Task: estimate the DFT-PBEsol result for triclinic Ag2HgGeS2TeSe (No. 1).
Answer: lowest zone-centre optic mode frequency (negative when imaginary) 21.92 cm-1

Task: estimate the DFT-r2SCAN result for orthorhombic Y4RhGa3 (No. 25).
Answer: bulk modulus 75 GPa

Task: estimate the DFT-r2SCAN result for γ-Mg17Al12.
Answer: Al 3p partial density of states at the Fermi level per eV per Al atom 0.33

Q: What does r²SCAN+rVV10 give for cubic CsGaCl3 (No. 225)?
A: The calculated density is 3.64 g cm⁻³, the formation energy with respect to competing phases is 88 meV atom⁻¹ and the cohesive energy per atom is 3.27 eV per atom.

Task: estimate the DFT-PBEsol result for monoclinic K3Ta2AsSe11 (No. 9).
Answer: E_form -0.71 eV per atom

Task: estimate the DFT-r2SCAN result for monoclinic V4Cr2Ga3N3 (No. 15).
Answer: number of electrons in occupied 4p states per Ga atom 2.3, band center ε_4p − EF of occupied Ga states -3.69 eV, number of electrons in occupied 2p states per N atom 4.1 and band center ε_2p − EF of occupied N states -6.29 eV

Task: estimate the DFT-PBEsol result for trigonal Co2ScO6 (No. 162).
Answer: mean density of states in a window of roughly ±0.2 eV centred on EF 0.561 states/eV per atom, spin polarization near EF -87.34 % and largest atomic spin magnetic moment 0.857 μB

Q: What does r²SCAN+U give for orthorhombic DyMnO3 (No. 62)?
A: The total magnetization excluding 4f moments is 4 μB per formula unit and the non-4f contribution to the magnetisation is 0.82 T.

Task: estimate the r²SCAN+U result for CrSn(PO4)2 (P21/m).
Answer: specific heat at constant volume at 298 K 0.544 kJ/(kg K)

Q: What does DFT-r2SCAN give for Sc7SiS5 (Cmcm)?
A: The bulk modulus is 100 GPa.

Task: estimate the DFT-HSE06 result for monoclinic Rb2HgZn2Se4 (No. 12).
Answer: computed Eg 1.54 eV

Q: What does r²SCAN + SOC give for electron transport in CuPt-ordered Ga2AsP (No. 160)?
A: The peak thermoelectric power factor per relaxation time at 300 K is 20 ×10¹⁰ W/(m K² s), the peak thermoelectric power factor per relaxation time at 600 K is 71 ×10¹⁰ W/(m K² s) and the peak thermoelectric power factor per relaxation time at 900 K is 140 ×10¹⁰ W/(m K² s).

Task: estimate the r²SCAN with HSE06 band edges result for cobalt on the strontium site in monoclinic Sr2(CN2)Cl2 (No. 12) (remark: further charges may be stable).
Answer: transition level ε(0/+1) measured from the VBM 0.74 eV, transition level ε(0/+1) measured down from the CBM 4.72 eV, transition level ε(−1/0) measured from the VBM 3.23 eV, transition level ε(−1/0) measured down from the CBM 2.23 eV, transition level ε(−2/−1) measured from the VBM 5.07 eV and transition level ε(−2/−1) measured down from the CBM 0.39 eV

Task: estimate the r²SCAN+U result for triclinic MgMnV5O12 (No. 1).
Answer: me* at 5° from c 1.5 m0, me* at 19° from the (100) plane normal 12 m0 and me* (21° from [11−1]) 13 m0

Task: estimate the DFT (LDA) result for rhombohedral InGaCuO4 (No. 160).
Answer: computed Eg 0.00 eV

Task: estimate the r²SCAN + SOC result for monoclinic V2Ni8Pt (No. 12).
Answer: orbital magnetic moment of vanadium with spins along the b axis -0.009 μB

Q: What does r²SCAN+rVV10 give for the (0 1 0) facet of monoclinic MgZnSe2 (No. 8) (terminated by MgZnSe2 over MgZnSe2)?
A: The surface formation energy is 0.58 J/m².

Task: estimate the DFT-r2SCAN result for cubic Ti7SiN8 (No. 225).
Answer: E_form -1.67 eV per atom

Q: What does DFT-r2SCAN give for a neutral vacancy on the strontium sublattice in orthorhombic Sr2Fe3O3Se2 (No. 55) (under strontium-rich conditions)?
A: The unrelaxed formation energy E_f is 5.08 eV and the total magnetic moment change ΔM is 0.0 μB.

Q: What does B3PW91 give for trigonal TlMgInCl6 (No. 149)?
A: The computed minimum direct energy gap is 5.098 eV.

Q: What does DFT-HSE06 give for tetragonal Rb2TlInSe4 (No. 82)?
A: The computed lowest direct bandgap is 1.63 eV, the computed band gap with SOC is 1.60 eV and the computed smallest direct gap including spin–orbit coupling (SOC) is 1.60 eV.

Q: What does DFT-r2SCAN give for monoclinic La2ScIn2 (No. 12)?
A: The elastic constant C11 is 60.8 GPa, the elastic constant C12 is 43.9 GPa, the elastic constant C13 is 29.9 GPa, the elastic constant C22 is 77.6 GPa, the elastic constant C23 is 38.6 GPa and the elastic constant C33 is 87.4 GPa.

Task: estimate the DFT-r2SCAN result for the (1 0 0) facet of tetragonal CaNiIn5 (No. 123) (terminated by half a plane of In over CaNiIn2).
Answer: surface formation energy 0.80 J/m²

Task: estimate the DFT-HSE06 result for Ca4Mn2Al2O11 (Fmmm).
Answer: computed lowest direct bandgap 1.07 eV